First-principles data

1. Sc2PdGe2 (space group P4/mbm): r2SCAN hull distance 27 meV atom⁻¹, E_coh 4.90 eV per atom, N(EF) 0.59 per eV per atom, band value of the electronic specific heat coefficient 6.90 mJ/(mol K²), mass per unit volume 6.35 g/cm³
2. BaAuAl2Si (space group I4mm): r2SCAN hull distance 0.0 meV atom⁻¹, E_coh 4.01 eV per atom, N(EF) 0.30 per eV per atom, band value of the electronic specific heat coefficient 3.55 mJ/(mol K²), mass per unit volume 6.34 g/cm³, E_form (SOC) -0.573 eV per atom
3. Y12Mn5C15 (space group P-62m): r2SCAN hull distance 0.0 meV atom⁻¹, E_coh 6.06 eV per atom, N(EF) 0.32 per eV per atom, band value of the electronic specific heat coefficient 24.3 mJ/(mol K²), mass per unit volume 5.23 g/cm³
4. YMgO (space group Cmce): r2SCAN hull distance 66 meV atom⁻¹, E_coh 5.02 eV per atom, N(EF) 0.17 per eV per atom, band value of the electronic specific heat coefficient 1.20 mJ/(mol K²), mass per unit volume 3.41 g/cm³
5. BaAgZn2 (space group R-3m): r2SCAN hull distance 62 meV atom⁻¹, E_coh 2.17 eV per atom, N(EF) 0.63 per eV per atom, band value of the electronic specific heat coefficient 5.92 mJ/(mol K²), mass per unit volume 6.09 g/cm³
6. TiTaNb2 (space group F-43m): r2SCAN hull distance 55 meV atom⁻¹, E_coh 6.32 eV per atom, N(EF) 1.42 per eV per atom, band value of the electronic specific heat coefficient 13.44 mJ/(mol K²), mass per unit volume 9.64 g/cm³, E_form (SOC) 0.048 eV per atom
7. CaMgAuAl (space group C2/m): r2SCAN hull distance 22 meV atom⁻¹, E_coh 3.27 eV per atom, N(EF) 0.39 per eV per atom, band value of the electronic specific heat coefficient 3.64 mJ/(mol K²), mass per unit volume 5.45 g/cm³, E_form (SOC) -0.587 eV per atom
8. Hf3Fe4As4 (space group Pm): r2SCAN hull distance 73 meV atom⁻¹, E_coh 5.06 eV per atom, N(EF) 0.27 per eV per atom, band value of the electronic specific heat coefficient 6.9 mJ/(mol K²), mass per unit volume 9.70 g/cm³, E_form (SOC) -0.581 eV per atom